Computed values

When the 119Sn nuclear gamma resonance (NGR) spectrum of SnMnCr2N (space group P4/mmm) is calculated with DFT-r2SCAN, the Sn IS vs. CaSnO3 or SnO2 is 1.74 mm/s, the quadrupole splitting (QS) at the Sn site is 0.14 mm/s, the EFG V_zz (Sn) is -1.65 ×10²¹ V/m² and the asymmetry parameter of the electric field gradient at Sn is 0.08.